{"formula": "Ba3InO5", "sg": "I4/mcm, no. 140", "xc": "PBEsol", "conventional cell volume (36 atoms) [Å³]": 636.1, "volume per atom [Å³]": 17.67}
{"formula": "AgCuAl2", "sg": "Pmmm", "xc": "PBEsol", "conventional cell volume (Z = 1) [Å³]": 58.69}
{"formula": "Ga2SeTe", "sg": "P-6m2, no. 187", "xc": "LDA", "conventional cell volume [Å³]": 207.6, "number of formula units Z": 2}
{"formula": "Br4Mn", "sg": "C2/c, no. 15", "xc": "r2SCAN+U+rVV10", "conventional cell volume (Z = 4) [Å³]": 547.8}
{"formula": "Si4Ti3W", "sg": "Pmm2, no. 25", "xc": "r2SCAN", "conventional cell volume [Å³]": 117.8, "number of formula units Z": 1}
{"formula": "SnF4", "sg": "I4/mmm", "xc": "optB86b-vdW", "conventional cell volume [Å³]": 133.9, "number of atoms in the cell": 10}
{"formula": "WVC", "sg": "P-3m1", "xc": "PET-MAD-S 1.6 (machine-learned potential)", "conventional cell volume [Å³]": 69.85, "number of formula units Z": 2, "volume per atom [Å³]": 11.64}
{"formula": "V2MoGe2", "sg": "P4/mbm", "xc": "PBEsol", "conventional cell volume (Z = 2) [Å³]": 141.0, "volume per atom [Å³]": 14.10}
{"formula": "(HF)(NF3)", "sg": "P21", "xc": "r2SCAN+rVV10", "conventional cell volume [Å³]": 141.8, "number of formula units Z": 2, "volume per atom [Å³]": 11.82}
{"formula": "lanthanum scandate", "sg": "P63/mmc, no. 194", "xc": "r2SCAN", "conventional cell volume [Å³]": 150.8, "number of atoms in the cell": 10, "volume per atom [Å³]": 15.08}
{"formula": "La4O4Se2TeZn", "sg": "I-4m2, no. 119", "xc": "r2SCAN", "conventional cell volume [Å³]": 515.8, "number of atoms in the cell": 24, "volume per atom [Å³]": 21.49}
{"formula": "Ca2N3PSnZr", "sg": "Pm, no. 6", "xc": "PBEsol", "conventional cell volume [Å³]": 124.8, "number of formula units Z": 1}